First-principles data

Compound	Space group	Method	Result
1T-hafnium disulfide	-	LDA	unit-cell volume (Z = 1) 62.07 Å³
hcp Y	P63/mmc	PBEsol	unit-cell volume (2 atoms) 62.72 Å³
SnMgS<sub>2</sub>	I-42d, No. 122	PET-MAD-S 1.6 (machine-learned potential)	unit-cell volume (16 atoms) 441.7 Å³
CsKPtTe<sub>3</sub>	P-1, No. 2	r²SCAN+rVV10	unit-cell volume (12 atoms) 455.9 Å³
RuCo4Cu4	I4/mmm	PBEsol	unit-cell volume 202.2 Å³; number of atoms in the cell 18; volume per atom 11.23 Å³
Hg<sub>4</sub>Cd<sub>5</sub>Se<sub>4</sub>S<sub>5</sub>	C222, No. 21	r²SCAN+rVV10	unit-cell volume (72 atoms) 1924 Å³; volume per atom 26.72 Å³
orthorhombic calcium fluoride	-	PET-MAD-S 1.6+D3(BJ) (machine-learned potential)	unit-cell volume 145.8 Å³; number of atoms in the cell 12
SrCaCd	P4<sub>2</sub>/mcm, No. 132	r²SCAN	unit-cell volume 452.2 Å³; number of formula units Z 4